rhombohedral Zn$_{16}$NiZr$_{2}$ [R3m, no. 160]
functional: r2SCAN
states at the Fermi level: 0.29 per eV per atom

monoclinic Al$_{2}$Ti$_{5}$ [C2/m, no. 12]
functional: r2SCAN
states at the Fermi level: 0.69 per eV per atom

monoclinic Au$_{3}$Ba$_{6}$IBr$_{2}$ [C2/m, no. 12]
functional: r2SCAN+rVV10
states at the Fermi level: 0.23 per eV per atom

Th2Zn17-type Al$_{2}$Fe$_{15}$Sm$_{2}$
functional: r2SCAN
states at the Fermi level: 0.68 per eV per atom

BaSr2LaPd [P4/mmm]
functional: r2SCAN
states at the Fermi level: 0.81 per eV per atom

6H-perovskite Ir$_{2}$YBa$_{3}$O$_{9}$
functional: r2SCAN
states at the Fermi level: 0.29 per eV per atom

orthorhombic OsUB$_{4}$ [Cmmm, no. 65]
functional: r2SCAN
states at the Fermi level: 0.45 per eV per atom

orthorhombic AgY$_{3}$C [Pnma, no. 62]
functional: r2SCAN
states at the Fermi level: 0.60 per eV per atom

monoclinic PaCu$_{3}$Rb$_{2}$Cl$_{12}$ [C2/m, no. 12]
functional: r2SCAN+U+rVV10
states at the Fermi level: 0.074 per eV per atom

Gd3Ag3GeSi2 [P-62m]
functional: r2SCAN
states at the Fermi level: 0.097 per eV per atom

ScMo2B2 [P4/mbm]
functional: r2SCAN
states at the Fermi level: 0.34 per eV per atom

rhombohedral Ni$_{19}$Y$_{5}$ [R-3m, no. 166]
functional: r2SCAN
states at the Fermi level: 0.71 per eV per atom

orthorhombic Pt$_{3}$Rh [Cmmm, no. 65]
functional: r2SCAN
states at the Fermi level: 1.42 per eV per atom

Pd5Au2Zn2 [C2/m]
functional: r2SCAN
states at the Fermi level: 0.35 per eV per atom

orthorhombic ordered LaGe$_{0.75}$Si$_{0.25}$ [Pmm2, no. 25]
functional: r2SCAN
states at the Fermi level: 0.52 per eV per atom

cubic Cr$_{2}$WV [F-43m, no. 216]
functional: r2SCAN
states at the Fermi level: 0.78 per eV per atom

Ba6Sr2Pt [Fm-3m]
functional: r2SCAN
states at the Fermi level: 0.84 per eV per atom

cubic AlZnAuPd [F-43m, no. 216]
functional: r2SCAN
states at the Fermi level: 0.26 per eV per atom

orthorhombic Ag$_{3}$CuSr$_{2}$ [Fmmm, no. 69]
functional: r2SCAN
states at the Fermi level: 0.36 per eV per atom

rhombohedral Ga$_{2}$Ir$_{2}$Ta$_{2}$Zr [R-3m, no. 166]
functional: r2SCAN
states at the Fermi level: 0.20 per eV per atom

monoclinic Bi$_{3}$Au [P2$_{1}$/m, no. 11]
functional: r2SCAN+rVV10
states at the Fermi level: 0.42 per eV per atom

triclinic RhNiBO$_{5}$ [P-1, no. 2]
functional: r2SCAN+U
states at the Fermi level: 0.25 per eV per atom

hexagonal Ga$_{3}$Ho [P6$_{3}$/mmc, no. 194]
functional: r2SCAN
states at the Fermi level: 0.34 per eV per atom

tetragonal FeHf$_{5}$Sb$_{2}$ [I4/mcm, no. 140]
functional: r2SCAN
states at the Fermi level: 0.74 per eV per atom

rhombohedral Zr$_{4}$InS$_{8}$ [R-3m, no. 166]
functional: r2SCAN+rVV10
states at the Fermi level: 0.30 per eV per atom

tetragonal Cd$_{2}$BaGe$_{2}$ [I4/mmm, no. 139]
functional: r2SCAN
states at the Fermi level: 0.17 per eV per atom

CsAg3Br6 [P1]
functional: r2SCAN+rVV10
states at the Fermi level: 0.11 per eV per atom

Sr3Rh3As2 [Pnma]
functional: r2SCAN
states at the Fermi level: 0.36 per eV per atom

orthorhombic AuCu$_{3}$La$_{4}$ [Pmm2, no. 25]
functional: r2SCAN
states at the Fermi level: 0.74 per eV per atom

tetragonal Ag$_{2}$Gd [I4/mmm, no. 139]
functional: r2SCAN
states at the Fermi level: 0.36 per eV per atom

orthorhombic Ga$_{5}$Ag$_{4}$Ca$_{2}$ [Immm, no. 71]
functional: r2SCAN
states at the Fermi level: 0.33 per eV per atom

tetragonal RhSrC$_{2}$ [P4$_{1}$, no. 76]
functional: r2SCAN
states at the Fermi level: 0.32 per eV per atom